Computed values

[DFT-r2SCAN] wurtzite-derived N₃PZn₂: vib. entropy (50 K) = 4.2 J/(mol K), vib. entropy (100 K) = 21.0 J/(mol K), vib. entropy (200 K) = 59.4 J/(mol K), vib. entropy (298 K) = 94.2 J/(mol K), vib. entropy (600 K) = 175.8 J/(mol K), vib. entropy (1000 K) = 246.6 J/(mol K)
[DFT-r2SCAN] AlCu₂Zr (P6₃/mmc, no. 194): E_hull = 4 meV atom⁻¹, cohesive energy (E_coh) = 4.66 eV atom⁻¹, total DOS at the Fermi energy = 0.35 per eV per atom, band-structure Sommerfeld coefficient γ_band = 3.28 mJ/(mol K²), mass density = 6.67 g/cm3
[DFT-r2SCAN] Mn₄Ti₅V (P4/mmm, no. 123): E_hull = 48 meV atom⁻¹, cohesive energy (E_coh) = 4.18 eV atom⁻¹, total DOS at the Fermi energy = 1.05 per eV per atom, band-structure Sommerfeld coefficient γ_band = 24.6 mJ/(mol K²), mass density = 5.73 g/cm3
[a learned potential, harmonic, at constant volume, without any electrons' part, on a structure that the potential relaxed and DFT didn't] cesium hexafluorophosphate (CsPF₆) (F4̄3m, no. 216): constant-volume heat capacity C_V at 298 K (MLIP, harmonic approximation) = 144.0 J/(mol K)